First-principles data

Task: estimate the r²SCAN result for orthorhombic CoZnGa (space group No. 47).
Answer: unit cell volume 44.10 Å³, number of atoms in the cell 3 and volume per atom 14.70 Å³

Task: estimate the MACE-MPA-0 (machine-learned potential) result for hexagonal Ca$_{3}$Zn (space group No. 187).
Answer: unit cell volume (4 atoms) 143.7 Å³

Task: estimate the GGA-PBEsol result for orthorhombic HfZrTi$_{2}$NbN$_{5}$ (space group No. 44).
Answer: unit cell volume (20 atoms) 210.5 Å³

Q: What does r2SCAN+D3(BJ) give for orthorhombic ZrPbS$_{3}$Se (space group No. 36)?
A: The unit cell volume is 593.8 Å³ and the number of atoms in the cell is 24.

Task: estimate the TM result for tetragonal FePt$_{5}$ (space group No. 123).
Answer: unit cell volume (6 atoms) 87.31 Å³

Q: What does HSE give for tetragonal Ag$_{2}$Al$_{3}$ (space group No. 139)?
A: The unit cell volume is 171.0 Å³ and the number of atoms in the cell is 10.

Task: estimate the r²SCAN result for SrCaTi2O6 (space group P4/mmm).
Answer: unit cell volume 117.3 Å³ and number of atoms in the cell 10

Task: estimate the PET-MAD-S 1.6 (machine-learned potential) result for IrCuHgGa (space group I-4m2) (remark: doubtful: it relaxed to a cell whose proportions differ from the given one's by over 8%).
Answer: unit cell volume (Z = 2) 121.5 Å³

Task: estimate the GGA-PBE result for orthorhombic Fe$_{2}$Cu$_{5}$Al (space group No. 55).
Answer: unit cell volume (Z = 2) 196.2 Å³

Q: What does PBE+U give for calcite-type vanadium(III) borate (space group No. 167)?
A: The unit cell volume (hexagonal axes) is 282.3 Å³ and the number of formula units Z is 6.

Task: estimate the vdW-DF3-opt2 result for A15 Mo$_{3}$Al (space group No. 223).
Answer: unit cell volume (Z = 2) 120.7 Å³

Task: estimate the HSE06+D3(BJ) result for Zr2PtS3Se3 (space group P3m1).
Answer: unit cell volume 190.6 Å³, number of formula units Z 1 and volume per atom 21.17 Å³

Q: What does r2SCAN+D3(BJ) give for monoclinic Nb$_{2}$TiRe (space group No. 10)?
A: The unit cell volume is 65.30 Å³, the number of formula units Z is 1 and the volume per atom is 16.32 Å³.

Q: What does PET-MAD-S 1.6 (machine-learned potential) give for trigonal In$_{2}$AlSb$_{3}$ (space group No. 156)?
A: The unit cell volume is 198.4 Å³, the number of atoms in the cell is 6 and the volume per atom is 33.07 Å³.

Q: What does r²SCAN give for trigonal ScInAl$_{2}$N$_{4}$ (space group No. 156)?
A: The unit cell volume is 101.2 Å³, the number of formula units Z is 1 and the volume per atom is 12.65 Å³.

Task: estimate the r²SCAN result for trigonal La$_{10}$Pb$_{3}$I$_{4}$ (space group No. 157).
Answer: unit cell volume 562.0 Å³, number of formula units Z 1 and volume per atom 33.06 Å³